First-principles data

hexagonal MnPtGa (P6_3/mmc), isolated Te solute atom
functional: DFT-r2SCAN
remark: it replaces Ga; with a chemical potential of -0.45 eV for the replaced atom
heat of solution from its element: 1.50 eV

Mn5SiB2 (I4/mcm), isolated Cu solute atom
functional: DFT-r2SCAN
remark: it replaces Mn; with a chemical potential of -0.09 eV for the replaced atom
heat of solution from its element: 0.60 eV

low-temperature Mn4Al11, isolated Si solute atom
functional: DFT-r2SCAN
remark: it replaces Al; with a chemical potential of -0.1 eV for the replaced atom
heat of solution from its element: 0.02 eV

fluorite-type CoSi2 (Fm-3m), isolated Ni solute atom
functional: DFT-r2SCAN
remark: it replaces Co; with a chemical potential of -1.2 eV for the replaced atom
heat of solution from its element: -1.48 eV

Cu3Au-type CrPt3, isolated Sb solute atom
functional: DFT-r2SCAN
remark: it replaces Cr; with a chemical potential of -1.19 eV for the replaced atom
heat of solution from its element: -0.42 eV

Cr2B (I4/mcm), dilute S solute
functional: DFT-r2SCAN
remark: it replaces B; with a chemical potential of -0.85 eV for the replaced atom
heat of solution from its element: 0.48 eV

B2 FeCo (Pm-3m), isolated V solute atom
functional: DFT-r2SCAN
remark: it replaces Fe; with a chemical potential of -0.43 eV for the replaced atom
heat of solution from its element: 0.09 eV

LiYbSb (Pnma), isolated Si solute atom
functional: DFT-r2SCAN
remark: it replaces Sb; with a chemical potential of -3.17 eV for the replaced atom
heat of solution from its element: -1.82 eV

CrNiSi (Pnma), dilute P solute
functional: DFT-r2SCAN
remark: it replaces Si; with a chemical potential of -0.9 eV for the replaced atom
heat of solution from its element: -1.41 eV

mitrofanovite Pt3Te4, isolated Ba solute atom
functional: r²SCAN+rVV10
remark: it replaces Te; with a chemical potential of -0.65 eV for the replaced atom
heat of solution from its element: -2.12 eV

Sc5Ge4 (Pnma), isolated Ga solute atom
functional: DFT-r2SCAN
remark: it replaces Ge; with a chemical potential of -0.87 eV for the replaced atom
heat of solution from its element: -0.27 eV

C14 NbMn2, isolated Al solute atom
functional: DFT-r2SCAN
remark: it replaces Mn; with a chemical potential of -0.08 eV for the replaced atom
heat of solution from its element: -1.04 eV